Computed values

Cs₃Na₂TaO₅ in P1̄, triclinic
functional: DFT (r2SCAN)
magnetic moment: 0.00 μB/formula unit

Tl₂Sc₂Te₃Se in R3̄m, rhombohedral
functional: DFT (r2SCAN)
magnetic moment per formula unit: 0.00 μB

CsCrV₂O₇ in P2/c, monoclinic
functional: PBE+U
magnetic moment: 3.00 μB/formula unit

Sc₂MnNi in P4/mmm, tetragonal
functional: revTPSS
remark: another spin order may be lower
magnetic moment per formula unit: 3.01 μB

Ca₂ScRuO₆ in R3̄, rhombohedral
functional: HSE03
remark: another spin order may be lower
net magnetic moment: 3.0 μB per formula unit

Rb₂WO₄ in I4/mmm, tetragonal
functional: DFT (r2SCAN)
total magnetic moment: 0.00 μB/formula unit

La₆Al₃S₁₄ in P3, trigonal
functional: DFT (r2SCAN)
magnetic moment: 0.00 μB/formula unit

HfTi₂AlB₈ in P6/mmm, hexagonal
functional: DFT (r2SCAN)
magnetic moment: 0.00 μB/formula unit